Sn3S4 [C2/m] / r2SCAN+rVV10 / area-normalized exfoliation energy 25.4 meV/Å^2 / E_exfol/atom 103 meV atom⁻¹ / ionisation energy I of the free-standing layer 5.56 eV